Simulation summary

Within r²SCAN with HSE06 band edges, interstitial hydrogen in SnGe₃O₈ (Immm, no. 71) (at the defect's most favorable μ limit) is found to have a formation energy ΔEf with the Fermi level at the center of the bandgap of -0.11 eV.
Within r²SCAN, Ca₂SnIrO₆ (P2₁/c, no. 14) is found to have a G-modulus of 74.9 GPa, a Young's modulus E of 197 GPa, a Poisson's ratio of 0.31, a volumetric mass density of 6.76 g/cc, a bulk modulus B of 176 GPa and a universal elastic anisotropy index of 0.26.
HfNbC₂ (R3̄m, no. 166) was studied in PBEsol, where its near-Fermi-level density of states (DOS, window half-width ≈ 0.2 eV) equals 0.314 states/eV per atom, its average Fermi velocity equals 6.400 10⁵ m/s, its directionally averaged bare plasma frequency equals 5.691 eV, its unscreened plasma energy in the basal plane equals 5.573 eV, its Drude plasma energy ħω_p along the c axis equals 5.921 eV and its mean ρ0 × λ over crystal directions equals 10.67 10⁻¹⁶ Ω m².
Within r²SCAN, PtSi (P4/nmm, no. 129) is found to have a L* of 73, a CIELAB a* of 1, a color parameter b* of 3 and a metric chroma C*ab of 3.
Cs₂NaTiF₆ (C2/m, no. 12) was studied in r²SCAN+U, where its energy above the convex hull equals 0.0 meV/atom and its volumetric mass density equals 4.27 g/cc.
Cs2AuI4 (P4/mmm) was studied in HSE06, where its max. abs. magnetic moment per Au atom (within atomic spheres) equals 0.27 Bohr magnetons and its max. abs. magnetic moment per I atom (within atomic spheres) equals 0.10 Bohr magnetons.
Within r²SCAN, Ce₃PN₅ (I4/mcm, no. 140) is found to have a Vzz at the P nucleus of -1.31 ×10²¹ V/m² and an electric field gradient asymmetry η at the phosphorus nucleus of 0.07.
Within r²SCAN+rVV10, Ga₃AsSe₃ (Cm, no. 8) (300 K) is found to have a lattice thermal conductivity along the a axis within a single 100 nm grain of 3.5 W m-1 K-1, a lattice thermal conductivity κL of an individual 100 nm crystallite along the b axis of 7.8 W m-1 K-1 and a single-grain lattice thermal conductivity κl (c axis, 100 nm grain) of 3.4 W m-1 K-1.